When NaCa4B3O9 in Ama2 is calculated with r2SCAN, the E_hull is 3 meV atom⁻¹, the E_coh is 6.16 eV atom⁻¹ and the ρ is 3.09 g/cm3. Experimentally, it has a density of 3.056 g/cm³ (polycrystal, X-ray density, powder X-ray diffraction).

When AuGdNd2O6 in P-1 is calculated with r2SCAN (remark: 4f levels left out), the E_hull is 1 meV atom⁻¹, the ρ is 8.27 g/cm3 and the total magnetization excluding the 4f moments of neodymium is 0.00 μB per formula unit.

When Au3K3Rb4O2 in Immm is calculated with r2SCAN, the E_hull is 27 meV atom⁻¹, the E_coh is 2.50 eV atom⁻¹, the ρ is 4.51 g/cm3 and the formation energy per atom including spin-orbit coupling is -0.674 eV atom⁻¹.

We ran r2SCAN on Y2Na2B2TeO10 in P21/c and found that its E_hull is 0.0 meV atom⁻¹, its E_coh is 5.79 eV atom⁻¹, its ρ is 4.32 g/cm3 and its formation energy per atom including spin-orbit coupling is -2.642 eV atom⁻¹. Experimentally, it has a density of 4.339 g/cm³ (calculated from X-ray cell, X-ray diffraction).

When ScMgCsS3 in Cmcm is calculated with r2SCAN+rVV10, the E_hull is 38 meV atom⁻¹, the E_coh is 4.54 eV atom⁻¹ and the ρ is 3.20 g/cm3.

We ran r2SCAN+rVV10 on RaSe2F10 in C2/c and found that its E_hull is 0.0 meV atom⁻¹, its E_coh is 3.64 eV atom⁻¹, its ρ is 5.09 g/cm3 and its formation energy per atom including spin-orbit coupling is -2.409 eV atom⁻¹.

We ran r2SCAN on ZrSc3Na3Se8 in R-3m and found that its E_hull is 0.0 meV atom⁻¹, its E_coh is 4.54 eV atom⁻¹ and its ρ is 4.21 g/cm3.

When LiYGe2O6 in C2/c is calculated with r2SCAN, the E_hull is 43 meV atom⁻¹, the E_coh is 5.49 eV atom⁻¹ and the ρ is 4.33 g/cm3.

We ran r2SCAN on Sr7H12Cl2 in P-6 and found that its E_hull is 0.0 meV atom⁻¹, its E_coh is 3.06 eV atom⁻¹ and its ρ is 3.42 g/cm3.

We ran r2SCAN on Sn2Ni2VY in Pmn21 and found that its E_hull is 43 meV atom⁻¹, its E_coh is 4.53 eV atom⁻¹, its ρ is 7.27 g/cm3 and its formation energy per atom including spin-orbit coupling is -0.426 eV atom⁻¹.

When AlInTeO6 in P-31c is calculated with r2SCAN, the E_hull is 12 meV atom⁻¹, the E_coh is 4.78 eV atom⁻¹, the ρ is 6.10 g/cm3 and the formation energy per atom including spin-orbit coupling is -1.960 eV atom⁻¹.

When SnEuBa in Pnma is calculated with r2SCAN, the E_hull is 0.0 meV atom⁻¹, the E_coh is 3.27 eV atom⁻¹, the ρ is 5.67 g/cm3 and the formation energy per atom including spin-orbit coupling is -0.780 eV atom⁻¹.

We ran r2SCAN+U on KNiH9C2O10 in P-1 and found that its E_hull is 0.0 meV atom⁻¹ and its ρ is 2.35 g/cm3.

We ran r2SCAN+rVV10 on C12H9ClFNO3 in P-1 and found that its E_hull is 247 meV atom⁻¹, its E_coh is 5.14 eV atom⁻¹ and its ρ is 1.74 g/cm3.

When Ga4InS7 in Pmn21 is calculated with r2SCAN+rVV10, the E_hull is 83 meV atom⁻¹, the E_coh is 3.75 eV atom⁻¹ and the ρ is 3.65 g/cm3.

When Ba3H5Br in Cmcm is calculated with r2SCAN, the E_hull is 23 meV atom⁻¹, the E_coh is 3.09 eV atom⁻¹ and the ρ is 4.35 g/cm3.

We ran r2SCAN+rVV10 on AgCs2Sb in Cmcm and found that its E_hull is 0.0 meV atom⁻¹, its E_coh is 2.38 eV atom⁻¹, its ρ is 5.04 g/cm3 and its formation energy per atom including spin-orbit coupling is -0.504 eV atom⁻¹.

We ran r2SCAN on AuSbF6 in Fm-3m and found that its E_hull is 83 meV atom⁻¹, its E_coh is 3.33 eV atom⁻¹, its ρ is 4.31 g/cm3 and its formation energy per atom including spin-orbit coupling is -1.904 eV atom⁻¹.

When TcKRbF6 in P-31c is calculated with r2SCAN, the E_hull is 45 meV atom⁻¹, the E_coh is 4.28 eV atom⁻¹ and the ρ is 3.52 g/cm3.

When Sc2Gd2BI5 in C2/m is calculated with r2SCAN+rVV10, the E_hull is 37 meV atom⁻¹, the E_coh is 4.29 eV atom⁻¹, the ρ is 5.62 g/cm3 and the formation energy per atom including spin-orbit coupling is -1.216 eV atom⁻¹.

We ran r2SCAN+rVV10 on Ni(SCN)2 in C2/m and found that its E_hull is 313 meV atom⁻¹, its E_coh is 5.05 eV atom⁻¹ and its ρ is 2.66 g/cm3.

We ran r2SCAN on CsAmNb2O7 in Pmc21 and found that its E_hull is 15 meV atom⁻¹, its E_coh is 6.21 eV atom⁻¹, its ρ is 6.66 g/cm3 and its formation energy per atom including spin-orbit coupling is -2.976 eV atom⁻¹.

We ran r2SCAN on CdMgS2 in C2/m and found that its E_hull is 61 meV atom⁻¹, its E_coh is 3.35 eV atom⁻¹ and its ρ is 4.38 g/cm3.

When potassium dihydrogen phosphate in P-1 is calculated with r2SCAN, the E_hull is 7 meV atom⁻¹, the E_coh is 4.49 eV atom⁻¹ and the ρ is 2.33 g/cm3. In experiments on KH2PO4 (I-42d), the density is 2.34 g/cm³ (single crystal, 293 K).

When LuLiFr2I6 in Fm-3m is calculated with r2SCAN+rVV10, the E_hull is 0.0 meV atom⁻¹, the ρ is 5.59 g/cm3 and the formation energy per atom including spin-orbit coupling is -1.606 eV atom⁻¹.

When VAg3S4 in P-43m is calculated with r2SCAN+rVV10, the E_hull is 58 meV atom⁻¹, the E_coh is 3.76 eV atom⁻¹ and the ρ is 4.02 g/cm3.

We ran r2SCAN+rVV10 on USr2Na2S6 in C2/m and found that its E_hull is 73 meV atom⁻¹, its E_coh is 4.55 eV atom⁻¹, its ρ is 3.78 g/cm3 and its formation energy per atom including spin-orbit coupling is -1.785 eV atom⁻¹.

When CdKCsCl4 in P21/m is calculated with r2SCAN+rVV10, the E_hull is 63 meV atom⁻¹, the E_coh is 3.11 eV atom⁻¹ and the ρ is 3.08 g/cm3.

When PZT 50/50 in P4mm is calculated with r2SCAN, the E_hull is 21 meV atom⁻¹, the E_coh is 5.93 eV atom⁻¹, the ρ is 7.82 g/cm3 and the formation energy per atom including spin-orbit coupling is -2.559 eV atom⁻¹.

When SrRa2PoO6 in R-3 is calculated with r2SCAN, the E_hull is 0.0 meV atom⁻¹, the E_coh is 4.68 eV atom⁻¹, the ρ is 8.05 g/cm3 and the formation energy per atom including spin-orbit coupling is -2.208 eV atom⁻¹.

When BiTm2K3Te6 in C2/m is calculated with r2SCAN+rVV10 (remark: 4f levels left out), the E_hull is 3 meV atom⁻¹, the ρ is 5.68 g/cm3 and the formation energy per atom including spin-orbit coupling is -1.296 eV atom⁻¹.

When VTe3 in P21/c is calculated with r2SCAN+rVV10, the E_hull is 55 meV atom⁻¹, the E_coh is 3.47 eV atom⁻¹, the ρ is 6.30 g/cm3 and the formation energy per atom including spin-orbit coupling is -0.351 eV atom⁻¹.